First-principles data

Formula, Space group, System, Method, Remark, Result
Ag2 Cl6 Rb1 Y1, "R-3, no. 148", -, GW (G₀W₀@HSE06), -, calculated minimum vertical band gap 5.974 eV
RbFeNbTe3, P21/m, -, r²SCAN+rVV10, -, Fe 3d PDOS at EF (states/eV/Fe atom) 0.044; Nb 4d PDOS at EF (states/eV/Nb atom) 0.14; Te 5s PDOS at EF (states/eV/Te atom) 0.00; Te 5p PDOS at EF (states/eV/Te atom) 0.046
Ba2 Ni3, "P-3m1, no. 164", -, rev-vdW-DF2, -, mass density 5.51 g/cm³; formation energy with respect to competing phases -19 meV/atom; density of states at the Fermi level 0.92 per eV per atom
Al6 Rh1 Sr1, "P4/mmm, no. 123", -, DFT-r2SCAN, -, DOS at the Fermi level 0.32 per eV per atom
F6 Np1 Rb3, "P2_1/c, no. 14", Mössbauer hyperfine parameters of 237Np, DFT-r2SCAN, -, Np Mössbauer shift δ (w.r.t. NpAl2) 35 mm/s
LiTa3O8, C2/c, "Ta vacancy, site 8f at 0.24 0.09 0.75", r²SCAN with HSE06 band edges, -, no. of unpaired e⁻ (charge +3) 2; no. of unpaired e⁻ (charge +2) 1; no. of unpaired e⁻ (charge +1) 0.00; no. of unpaired e⁻ (charge 0) 1; no. of unpaired e⁻ (charge -1) 2; no. of unpaired e⁻ (charge -2) 1
SrSeO4, P21/c, "neutral Se vacancy, Se-rich", DFT-r2SCAN, -, energy of formation 6.37 eV
LaRuZn, P-62m, -, SevenNet-0 (machine-learned potential), -, ΔHf -0.33 eV atom⁻¹
Hg1 Zn15, "P-6m2, no. 187", -, r²SCAN+rVV10, -, magnetic moment per atom 0.00 μB/atom
α-As2Se3, -, "Br_Se, on the 4e position, fractional coordinates 0.13, 0.62, 0.6", r²SCAN+rVV10 with HSE06 band edges, -, (0/+1) donor level above the valence band 1.03 eV; (0/+1) donor level below the conduction band 0.97 eV; (−1/0) acceptor level above the valence band 1.51 eV; (−1/0) acceptor level below the conduction band 0.49 eV
Mg2 O3 V1, "Immm, no. 71", -, DFT-r2SCAN, -, CBM effective mass 0.39 mₑ
Al4 As4 Ga1 P1, "R3m, no. 160", -, DFT-PBEsol, without LO-TO splitting, maximum zone-center phonon frequency (no LO-TO splitting) 432 cm-1
zinc-blende ZnSe, F-43m, N on Se's site next to a vacancy of Se, DFT-r2SCAN, -, Eb for N_Se′ + v_Se^{••} ⇌ (N_Se–v_Se)^{•} (positive means attraction) 0.84 eV; Eb for N_Se′ + v_Se^{×} ⇌ (N_Se–v_Se)′ (positive means attraction) 0.30 eV
C4H2N2Se4, "P2_1/c, no. 14", at 4.5 GPa, rVV10, -, average volume per atom 13.4 Å³ per atom
two-layer Ta3SiTe6 slab, -, -, r²SCAN+rVV10, -, interlayer normal stiffness 61.7 GPa/nm; interfacial shear stiffness 17.8 GPa/nm; vertical separation Δz from the lower layer's top atom to the upper layer's bottom atom 3.31 Å
Sc3Hf4Zr, Pmm2, -, DFT-r2SCAN, -, plasma frequency 3.04 eV; rms band velocity at the Fermi level 3.09 ×10⁵ m/s; figure of merit ρ0λ 17.4 ×10⁻¹⁶ Ω m²; minimum plasma energy ħω_p 2.41 eV; largest principal plasma frequency 3.89 eV; ρλ along the most favorable axis 11.3 ×10⁻¹⁶ Ω m²